Simulation summary

When chalcopyrite AlLiTe2 is calculated with DFT-LDA, the volume of the unit cell (Z = 4) is 455.8 Å³.

When Zn3RuOs2F18 [P3] is calculated with SevenNet-0 (machine-learned potential), the unit cell volume (Z = 1) is 336.1 Å³.

We ran r2SCAN+rVV10 on TeZn [Cmcm] and found that its unit cell volume is 194.3 Å³ and its number of formula units Z is 4.

We ran DFT (r2SCAN) on NaNbO3 [P63/mmc] and found that its volume of the conventional unit cell (10 atoms) is 137.8 Å³.

When Au2Ge3InMg3 [Cm] is calculated with MACE-MPA-0 (machine-learned potential), the conventional cell volume (18 atoms) is 374.6 Å³ and the volume per atom is 20.81 Å³.

When Pb2Nb2O3(SeO3)4 [C2/c] is calculated with HSEsol, the unit cell volume (92 atoms) is 1408 Å³.

When PbSSe4Zn4 [I-4m2] is calculated with DFT (PBEsol), the cell volume is 486.0 Å³, the number of atoms in the cell is 20 and the volume per atom is 24.30 Å³.

We ran DFT (r2SCAN) on FeRh3V2 [Cmmm] and found that its unit-cell volume (12 atoms) is 160.2 Å³.